First-principles data

Q: What does HISS give for TaIr₂RuSi₂ (space group I4mm)?
A: The volume of the unit cell (24 atoms) is 321.5 Å³.

Task: estimate the r2SCAN+U+rVV10 result for Mn₃IBr₇ (space group Cm).
Answer: unit cell volume 625.0 Å³, number of formula units Z 2 and volume per atom 28.41 Å³